DFT results

| Formula | Space group | System | Theory | Remark | Result |
|---|---|---|---|---|---|
| sillimanite (Al₂SiO₅) | - | B(Si) defect | r²SCAN with HSE06 band edges | further charges may be stable | no. of unpaired electrons for defect charge 0 1; no. of unpaired electrons for defect charge -1 0.00 |
| 2H-molybdenum diselenide | - | Mo(Se) defect | r²SCAN+rVV10 with HSE06 band edges | - | no. of unpaired electrons for defect charge +1 1; no. of unpaired electrons for defect charge 0 2; no. of unpaired electrons for defect charge -1 1 |
| NdBi₂O₄Br | P4/mmm, #123 | N(O) defect | r²SCAN with HSE06 band edges | - | no. of unpaired electrons for defect charge +2 1; no. of unpaired electrons for defect charge +1 0.00; no. of unpaired electrons for defect charge 0 1; no. of unpaired electrons for defect charge -1 0.00 |
| MgPdPt₂O₆ | Cmmm, #65 | Oᵢ defect | r²SCAN with HSE06 band edges | - | no. of unpaired electrons for defect charge +1 1; no. of unpaired electrons for defect charge 0 0.00 |
| monoclinic WO3 | P21/c | W vacancy, site 4e at 0.47 0.53 0.72 | r²SCAN with HSE06 band edges | - | no. of unpaired electrons for defect charge +1 1; no. of unpaired electrons for defect charge 0 0.00; no. of unpaired electrons for defect charge -1 1; no. of unpaired electrons for defect charge -2 2; no. of unpaired electrons for defect charge -6 0.00 |
| K₃NaTh₂O₆ | C2/c, #15 | Nb(Th) defect, Wyckoff position 4e at (0, 0.25, 0.25) | r²SCAN with HSE06 band edges | - | no. of unpaired electrons for defect charge +1 0.00; no. of unpaired electrons for defect charge 0 1; no. of unpaired electrons for defect charge -1 2 |
| RhPSe | P2₁3, #198 | N(Se) defect | r²SCAN with HSE06 band edges | - | no. of unpaired electrons for defect charge 0 1; no. of unpaired electrons for defect charge -1 0.00 |
| KNa₂P₃O₉ | P1̄, #2 | Naᵢ defect | r²SCAN with HSE06 band edges | - | no. of unpaired electrons for defect charge +1 0.00; no. of unpaired electrons for defect charge 0 1 |
| PtI3 | C2/c | Te on I's site, site 8f at 0.14 0.1 0.12 | r²SCAN+rVV10 with HSE06 band edges | - | no. of unpaired electrons for defect charge +1 0.00; no. of unpaired electrons for defect charge 0 1; no. of unpaired electrons for defect charge -1 0.00 |
| TiSnO₃ | P2₁/m, #11 | Hᵢ defect | r²SCAN+rVV10 with HSE06 band edges | further charges may be stable | no. of unpaired electrons for defect charge +1 0.00; no. of unpaired electrons for defect charge 0 1; no. of unpaired electrons for defect charge -1 0.00 |
| barium tetragermanate | P321, #150 | V(Ge) defect, 6g (0.15, 0.66, 0.59) | r²SCAN with HSE06 band edges | The perfect crystal gains by a distortion that a defect or a carrier set off in another calculation, so it is probably unstable at 0 K, and these numbers are for the undistorted form | no. of unpaired electrons for defect charge +3 1; no. of unpaired electrons for defect charge +2 0.00; no. of unpaired electrons for defect charge +1 1; no. of unpaired electrons for defect charge 0 0.00; no. of unpaired electrons for defect charge -1 1 |
| Ca6GaN5 | P63/mcm | Ca on Ga's site | r²SCAN with HSE06 band edges | - | no. of unpaired electrons for defect charge +2 1; no. of unpaired electrons for defect charge 0 1; no. of unpaired electrons for defect charge -1 0.00 |
| aluminum vanadate | P1̄, #2 | Mg(Al) defect, Wyckoff 2i, at 0.46 0.38 0.71 in direct coordinates | r²SCAN with HSE06 band edges | further charges may be stable | no. of unpaired electrons for defect charge 0 1; no. of unpaired electrons for defect charge -1 0.00 |
| CdGaAsS | R3m, #160 | V(Cd) defect | r²SCAN with HSE06 band edges | further charges may be stable | no. of unpaired electrons for defect charge -1 1; no. of unpaired electrons for defect charge -2 0.00 |
| RbPaS3 | Pm-3m | S vacancy | r²SCAN+rVV10 with HSE06 band edges | further charges may be stable | no. of unpaired electrons for defect charge +2 0.00; no. of unpaired electrons for defect charge +1 1 |
| stannite-type Cu₂HgSnTe₄ | - | Cu(Sn) defect | r²SCAN+rVV10 with HSE06 band edges | further charges may be stable | no. of unpaired electrons for defect charge -1 0.00; no. of unpaired electrons for defect charge -2 1 |